Task: estimate the hybrid DFT (HSE06) result for AuAgRh2Hf8 [I4/mmm, tetragonal].
Answer: unit cell volume (Z = 2) 473.3 Å³

Q: What does Stillinger-Weber (force field) give for ZnCd4STe2Se2 [C2, monoclinic]?
A: The unit cell volume is 1136 Å³ and the number of formula units Z is 4.

Q: What does DFT (PBEsol) give for SnSSe [R3m, rhombohedral]?
A: The unit cell volume (hexagonal axes) is 890.1 Å³ and the number of atoms in the cell is 36.

Task: estimate the hybrid DFT (HSE06) result for Zn2SnK2Te4 [C2/m, monoclinic].
Answer: unit cell volume (Z = 2) 600.3 Å³

Q: What does DFT (r2SCAN) give for NbMn4Ga [F-43m]?
A: The unit cell volume (Z = 4) is 323.0 Å³ and the volume per atom is 13.46 Å³.

Task: estimate the PET-MAD-S 1.6 (machine-learned potential) result for Cu2Ni [I4/mmm, tetragonal].
Answer: unit cell volume 66.19 Å³ and number of atoms in the cell 6

Q: What does DFT (LDA) give for MoOBr2I2 [C2/m, monoclinic]?
A: The unit cell volume is 309.3 Å³ and the number of atoms in the cell is 12.

Q: What does GFN1-xTB (tight binding) give for NbTi4N5 [I4/m, tetragonal]?
A: The unit cell volume (Z = 2) is 171.0 Å³.

Task: estimate the rVV10 result for Ni2PtSi6 [P-3m1, trigonal].
Answer: unit cell volume (Z = 1) 133.6 Å³ and volume per atom 14.84 Å³

Task: estimate the PW91 result for Bi3Sr [Pm-3m, cubic].
Answer: unit cell volume (4 atoms) 131.9 Å³ and volume per atom 32.99 Å³

Task: estimate the DFT (r2SCAN) result for Ga3Cu2Sr3 [C2/m, monoclinic].
Answer: unit cell volume 402.6 Å³ and number of atoms in the cell 16

Q: What does DFT (r2SCAN) give for GaSrGeH [P3m1, trigonal]?
A: The unit cell volume is 77.17 Å³ and the number of formula units Z is 1.